DFT results

Ca(SCN)2 (calcium thiocyanate) in C2/c, #15, substitutional phosphorus impurity at the sulfur site; r2SCAN with HSE06 band edges; (2+/+) defect level above the top of the valence band 0.36 eV; (2+/+) defect level below the bottom of the conduction band 4.24 eV; (+/0) defect level above the top of the valence band 1.10 eV; (+/0) defect level below the bottom of the conduction band 3.50 eV; (0/-) defect level above the top of the valence band 2.16 eV; (0/-) defect level below the bottom of the conduction band 2.44 eV
Sc2Se2S in C2/m, #12, selenium vacancy defect; r2SCAN with HSE06 band edges (remark: further charges may be stable); (2+/+) defect level above the top of the valence band 1.48 eV; (2+/+) defect level below the bottom of the conduction band 0.05 eV; (+/0) defect level above the top of the valence band 1.52 eV; (+/0) defect level below the bottom of the conduction band 0.01 eV
Pr2MoB2O9 in P-1, #2, substitutional beryllium impurity at the boron site, Wyckoff 2i, at 0.24 0.75 0.84 in direct coordinates; r2SCAN with HSE06 band edges (remark: 4f levels left out); (+/0) defect level above the top of the valence band 1.26 eV; (+/0) defect level below the bottom of the conduction band 3.48 eV; (0/-) defect level above the top of the valence band 1.26 eV; (0/-) defect level below the bottom of the conduction band 3.48 eV
alpha-quartz SiO2 in P3221, interstitial O; r2SCAN; (+/0) defect level above the top of the valence band 0.28 eV; (0/-) defect level above the top of the valence band 3.10 eV; (-/2-) defect level above the top of the valence band 3.79 eV
amorphous O0.6667Zr0.3333, chlorine at an interstitial site, site-averaged; r2SCAN (remark: the same calculation in HSE06 failed its lab check; a learned potential made the glass); (+/0) defect level above the top of the valence band 1.21 eV; (0/-) defect level above the top of the valence band 0.64 eV; (+/-) defect level above the top of the valence band 0.92 eV
wurtzite AlN in P63mc, S on N's site next to Zn on Al's site; HSE06 (remark: at or just beyond a band edge in HSE06); (0/-) defect level above the top of the valence band 5.71 eV; (0/-) defect level below the bottom of the conduction band -0.11 eV
InAlSb2 in I-42d, #122, aluminum vacancy defect; HSE06 (remark: further charges may be stable); (+/-) defect level above the top of the valence band 0.40 eV; (+/-) defect level below the bottom of the conduction band 0.93 eV; (-/2-) defect level below the bottom of the conduction band 0.78 eV; (2-/3-) defect level above the top of the valence band 0.89 eV; (2-/3-) defect level below the bottom of the conduction band 0.44 eV
SrLu2O4 (strontium lutetium oxide) in Pnma, #62, substitutional zirconium impurity at the lutetium site, 4c lattice site at (0.08, 0.25, 0.89) in reduced coordinates; r2SCAN with HSE06 band edges (remark: further charges may be stable); (+/0) defect level above the top of the valence band 4.62 eV; (+/0) defect level below the bottom of the conduction band 0.68 eV
huntite-type holmium aluminum borate, substitutional beryllium impurity at the boron site, Wyckoff position 9e at (0.44, 0, 0.5); HSE06 (remark: further charges may be stable; 4f levels left out); (0/-) defect level above the top of the valence band 0.98 eV; (0/-) defect level below the bottom of the conduction band 6.55 eV
fergusonite yttrium tantalate in C2/c, #15, substitutional magnesium impurity at the yttrium site; HSE06 (remark: further charges may be stable); (3+/-) defect level above the top of the valence band 0.98 eV; (3+/-) defect level below the bottom of the conduction band 4.73 eV
Sr4CaO5 in I4/m, #87, substitutional lithium impurity at the strontium site; r2SCAN with HSE06 band edges (remark: further charges may be stable); (0/-) defect level above the top of the valence band 0.99 eV; (0/-) defect level below the bottom of the conduction band 3.89 eV
rhombohedral perovskite lanthanum gallate, substitutional magnesium impurity at the lanthanum site; r2SCAN with HSE06 band edges (remark: further charges may be stable); (+/-) defect level above the top of the valence band 0.87 eV; (+/-) defect level below the bottom of the conduction band 4.60 eV
InAsSe3 in Cmc21, #36, substitutional tin impurity at the arsenic site; r2SCAN+rVV10 with HSE06 band edges (remark: further charges may be stable); (+/-) defect level above the top of the valence band 0.67 eV; (+/-) defect level below the bottom of the conduction band 0.55 eV
SbAs3Se6 in P21/m, #11, arsenic vacancy defect, Wyckoff position 2e at (0.59, 0.25, 0.63); r2SCAN+rVV10 with HSE06 band edges; (+/3-) defect level above the top of the valence band 0.32 eV; (+/3-) defect level below the bottom of the conduction band 0.62 eV
Cu2CdSiSeS3 in Cm, #8, selenium vacancy defect; r2SCAN with HSE06 band edges; (2+/0) defect level above the top of the valence band 0.35 eV; (2+/0) defect level below the bottom of the conduction band 1.73 eV; (0/-) defect level above the top of the valence band 1.86 eV; (0/-) defect level below the bottom of the conduction band 0.23 eV
Ga4AsP3 in P-43m, #215, arsenic vacancy defect; DD-RSH-CAM (remark: further charges may be stable); (3+/+) defect level above the top of the valence band 0.11 eV; (3+/+) defect level below the bottom of the conduction band 1.85 eV; (+/-) defect level above the top of the valence band 0.95 eV; (+/-) defect level below the bottom of the conduction band 1.01 eV